{"formula": "PaI4", "sg": "C2/c", "xc": "r2SCAN+rVV10", "energy above hull (E_hull) [meV per atom]": 14, "energy of cohesion [eV/atom]": 3.64, "D_calc [g/cm3]": 5.45, "energy of formation including the spin-orbit interaction [eV/atom]": -1.095}
{"formula": "Tb₃DyN₄", "sg": "Pm-3m", "xc": "r2SCAN", "remark": "4f levels left out", "energy above hull (E_hull) [meV per atom]": 1, "D_calc [g/cm3]": 9.72}
{"formula": "NaLiPuBr₆", "sg": "P-31c", "xc": "r2SCAN+rVV10", "energy above hull (E_hull) [meV per atom]": 4, "energy of cohesion [eV/atom]": 3.37, "D_calc [g/cm3]": 4.68, "energy of formation including the spin-orbit interaction [eV/atom]": -1.680}
{"formula": "PmGaTeO₆", "sg": "P-31c", "xc": "r2SCAN", "remark": "4f levels left out", "energy above hull (E_hull) [meV per atom]": 0.0, "D_calc [g/cm3]": 6.29, "energy of formation including the spin-orbit interaction [eV/atom]": -2.209}
{"formula": "BaCu3V2O8(OH)2", "sg": "C2/m", "xc": "r2SCAN", "energy above hull (E_hull) [meV per atom]": 0.0, "energy of cohesion [eV/atom]": 4.98, "D_calc [g/cm3]": 4.69, "measured": "BaCu3V2O8(OH)2 (vesignieite, C2/c): density 4.69 g/cm³ (X-ray density)"}
{"formula": "Tl₄PbU₃O₁₂", "sg": "Im-3m", "xc": "r2SCAN", "energy above hull (E_hull) [meV per atom]": 3, "energy of cohesion [eV/atom]": 5.47, "D_calc [g/cm3]": 9.47, "energy of formation including the spin-orbit interaction [eV/atom]": -2.366}
{"formula": "C2H20CuLi2N6O22P6", "sg": "P-1", "xc": "r2SCAN+U+rVV10", "energy above hull (E_hull) [meV per atom]": 35, "D_calc [g/cm3]": 2.16}
{"formula": "skutterudite CoSb₃", "xc": "r2SCAN", "energy above hull (E_hull) [meV per atom]": 0.0, "energy of cohesion [eV/atom]": 3.23, "D_calc [g/cm3]": 7.59, "energy of formation including the spin-orbit interaction [eV/atom]": -0.138, "measured": "density 7.64 g/cm³ (skutterudite), formation enthalpy -15 kcal/mol (298 K)"}
{"formula": "CuSe₂Br", "sg": "P2₁/c", "xc": "r2SCAN+rVV10", "energy above hull (E_hull) [meV per atom]": 0.0, "energy of cohesion [eV/atom]": 2.99, "D_calc [g/cm3]": 5.00}
{"formula": "NaCd₂PuO₆", "sg": "R3", "xc": "r2SCAN", "energy above hull (E_hull) [meV per atom]": 67, "energy of cohesion [eV/atom]": 4.21, "D_calc [g/cm3]": 7.10, "energy of formation including the spin-orbit interaction [eV/atom]": -1.928}
{"formula": "NiC₄O₄·4H₂O", "sg": "C2/c", "xc": "r2SCAN+U+rVV10", "energy above hull (E_hull) [meV per atom]": 147, "D_calc [g/cm3]": 2.15}
{"formula": "C₁₅H₈OCl₄", "sg": "P1", "xc": "r2SCAN+rVV10", "energy above hull (E_hull) [meV per atom]": 252, "energy of cohesion [eV/atom]": 5.17, "D_calc [g/cm3]": 1.73}
{"formula": "Dy₂Se₃", "sg": "Pnma", "xc": "r2SCAN", "remark": "4f levels left out", "energy above hull (E_hull) [meV per atom]": 25, "D_calc [g/cm3]": 7.65}
{"formula": "Sr₃SiO", "sg": "Imma", "xc": "r2SCAN+rVV10", "energy above hull (E_hull) [meV per atom]": 0.0, "energy of cohesion [eV/atom]": 4.23, "D_calc [g/cm3]": 4.03}
{"formula": "PbGa₂Br₈", "sg": "C2/m", "xc": "r2SCAN+rVV10", "energy above hull (E_hull) [meV per atom]": 21, "energy of cohesion [eV/atom]": 2.86, "D_calc [g/cm3]": 4.37, "energy of formation including the spin-orbit interaction [eV/atom]": -0.922}
{"formula": "ZnMnGeO4", "sg": "Pnma", "xc": "r2SCAN+U", "energy above hull (E_hull) [meV per atom]": 23, "D_calc [g/cm3]": 5.19}
{"formula": "C₁₄H₇N₄O₁₂Rb", "sg": "P-1", "xc": "r2SCAN+rVV10", "energy above hull (E_hull) [meV per atom]": 505, "energy of cohesion [eV/atom]": 5.06, "D_calc [g/cm3]": 2.00}
{"formula": "Cs₂Rb₃TlCl₆", "sg": "C2/m", "xc": "r2SCAN+rVV10", "energy above hull (E_hull) [meV per atom]": 30, "energy of cohesion [eV/atom]": 3.28, "D_calc [g/cm3]": 3.55, "energy of formation including the spin-orbit interaction [eV/atom]": -2.079}
{"formula": "Ag₂ScF₅", "sg": "Pnma", "xc": "r2SCAN", "energy above hull (E_hull) [meV per atom]": 0.0, "energy of cohesion [eV/atom]": 4.49, "D_calc [g/cm3]": 5.68}
{"formula": "C20H16Cl4", "sg": "P-1", "xc": "r2SCAN+rVV10", "energy above hull (E_hull) [meV per atom]": 162, "energy of cohesion [eV/atom]": 4.98, "D_calc [g/cm3]": 1.66}
{"formula": "Fr3Sb", "sg": "Fm-3m", "xc": "r2SCAN+rVV10", "energy above hull (E_hull) [meV per atom]": 0.0, "D_calc [g/cm3]": 6.53, "energy of formation including the spin-orbit interaction [eV/atom]": -0.500}
{"formula": "YCrO₃", "sg": "Pnma", "xc": "r2SCAN+U", "energy above hull (E_hull) [meV per atom]": 0.0, "D_calc [g/cm3]": 5.73, "measured": "density 5780 kg/m³"}
{"formula": "ordered Na₀.₅Li₀.₅SrBr₃", "sg": "R3", "xc": "r2SCAN+rVV10", "energy above hull (E_hull) [meV per atom]": 47, "energy of cohesion [eV/atom]": 3.67, "D_calc [g/cm3]": 3.66}
{"formula": "Ca₆Se₅S", "sg": "C2/m", "xc": "r2SCAN+rVV10", "energy above hull (E_hull) [meV per atom]": 5, "energy of cohesion [eV/atom]": 4.85, "D_calc [g/cm3]": 3.65}
{"formula": "CoTiF₆", "sg": "C2/m", "xc": "r2SCAN+U", "energy above hull (E_hull) [meV per atom]": 0.0, "D_calc [g/cm3]": 3.32}
{"formula": "CsPrS2", "sg": "P63/mmc", "xc": "r2SCAN+rVV10", "remark": "4f levels left out", "energy above hull (E_hull) [meV per atom]": 0.0, "D_calc [g/cm3]": 4.48}
{"formula": "Tl₃PmHo₂Se₆", "sg": "C2/m", "xc": "r2SCAN+rVV10", "remark": "4f levels left out", "energy above hull (E_hull) [meV per atom]": 2, "D_calc [g/cm3]": 7.52, "energy of formation including the spin-orbit interaction [eV/atom]": -1.565}
{"formula": "La₇BiS₅", "sg": "Cmcm", "xc": "r2SCAN+rVV10", "energy above hull (E_hull) [meV per atom]": 38, "energy of cohesion [eV/atom]": 5.73, "D_calc [g/cm3]": 6.17, "energy of formation including the spin-orbit interaction [eV/atom]": -2.071}
{"formula": "CoNbO₄", "sg": "C2/m", "xc": "r2SCAN", "energy above hull (E_hull) [meV per atom]": 38, "energy of cohesion [eV/atom]": 5.95, "D_calc [g/cm3]": 5.10}
{"formula": "P4S10", "sg": "P-1", "xc": "r2SCAN+rVV10", "energy above hull (E_hull) [meV per atom]": 0.0, "energy of cohesion [eV/atom]": 3.42, "D_calc [g/cm3]": 2.11, "measured": "density 2.08 g/cm³"}
{"formula": "RbCaCuH₄", "sg": "P2₁/m", "xc": "r2SCAN", "energy above hull (E_hull) [meV per atom]": 0.0, "energy of cohesion [eV/atom]": 2.72, "D_calc [g/cm3]": 3.00}
{"formula": "C₈H₁₀N₄NiO₆", "sg": "P2₁/c", "xc": "r2SCAN+rVV10", "energy above hull (E_hull) [meV per atom]": 123, "energy of cohesion [eV/atom]": 4.92, "D_calc [g/cm3]": 1.95}